Task: estimate the r2SCAN with HSE06 band edges result for the Bi self-interstitial in BiO3Y in Pnma (remark: further charges may be stable).
Answer: (+3/+5) charge transition level above the VBM 0.32 eV, (+3/+5) charge transition level below the CBM 3.62 eV, (+1/+3) charge transition level above the VBM 1.73 eV and (+1/+3) charge transition level below the CBM 2.21 eV

Q: What does r²SCAN give for Mg2Rh3Bi in P-3m1?
A: The elastic modulus c11 is 232 GPa, the elastic modulus c12 is 96.4 GPa, the elastic modulus c13 is 91.3 GPa, the elastic modulus c33 is 241 GPa, the elastic modulus c44 is 54.1 GPa and the elastic modulus c14 is -16.3 GPa.

Q: What does r2SCAN with HSE06 band edges give for a Zn-on-Ga antisite defect in spinel Ga2O4Zn in Fd-3m (growth conditions most conducive to defect formation) (remark: further charges may be stable)?
A: The defect formation energy ΔHD,q (q = 0, EF = EV) is 1.41 eV and the defect formation energy ΔHD,q (q = -1, EF = EV) is 3.12 eV.

Q: What does r2SCAN + SOC give for mobile holes (h⁺) in BiO6TeY in P-31c?
A: The maximum power factor divided by relaxation time at 600 K is 13 ×10¹⁰ W/(m K² s) and the maximum power factor divided by relaxation time at 900 K is 20 ×10¹⁰ W/(m K² s).

Task: estimate the r2SCAN+rVV10 result for TmTe2 in P4/nmm.
Answer: shear modulus 28.1 GPa, modulus of elasticity in tension 74.2 GPa, Poisson coefficient 0.32, ρ_calc 8.39 g/cc, bulk modulus (K) 67.8 GPa and universal anisotropy 0.84

Task: estimate the HISS result for the (100) face of LaMgSn in P4/nmm (13.8 Å thick film) (remark: doubtful: it includes the strain energy of another functional's geometry).
Answer: surface formation energy 1.0 J/m²

Q: What does r²SCAN give for Co4Fe in I4/m?
A: The ρ_calc is 8.70 g/cc, the cohesive energy Ec is 4.78 eV atom⁻¹ and the Fermi-level density of states is 0.72 per eV per atom.

Task: estimate the r2SCAN+U result for Cu2CoFe3(PO4)6 in R3.
Answer: electron eff. mass (ab plane) 6.2 m_e and electron effective mass along c 3.1 m_e

Q: What does HSE06 give for Ga on Si's site next to Mg on Si's site in 4H-SiC in P63mc (remark: at or just beyond a band edge in HSE06)?
A: The (0/+1) charge transition level above the VBM is -0.02 eV and the (0/+1) charge transition level below the CBM is 3.16 eV.

Q: What does r2SCAN+rVV10 give for K5NaI6 in C2/m?
A: The calculated smallest direct gap is 4.49 eV and the bandgap calculated with spin–orbit coupling (SOC) is 4.17 eV.

Q: What does r2SCAN+rVV10 give for Be3HgTe4 in Pmn21?
A: The average volume per atom is 25 Å^3/atom.

Q: What does r²SCAN give for Ca2Cu6Sb5 in I4/mmm?
A: The ratio of absorption cross-section to particle volume for a small sphere suspended in water at wavelengths of 400 to 700 nm is 12 μm²/μm³ and the ratio of absorption cross-section to particle volume for a small sphere suspended in water at wavelengths of 700 to 1350 nm is 5.5 μm²/μm³.

Task: estimate the GGA-PBEsol result for Cd2N4SiSn in I-4.
Answer: formation energy from the elements -0.2 eV atom⁻¹

Q: What does r2SCAN+U give for BaCoO3 in C2?
A: The calculated smallest direct gap is 1.11 eV.

Task: estimate the r²SCAN result for KNa3Np2S6 in C2/m.
Answer: net magnetization 0.0 μ_B/atom

Task: estimate the r2SCAN+U result for MnO6PtTe in P-31c.
Answer: maximum sphere-projected spin moment 4.30 μ_B, splitting between spin-up and spin-down bands averaged over the top 1 eV of filled states 0.022 eV, mean spin splitting ⟨ΔEs⟩ of the empty bands (lowest 1 eV) 0.016 eV and ΔE (lowest non-altermagnetic order minus lowest altermagnetic order) 0.8 meV per magnetic atom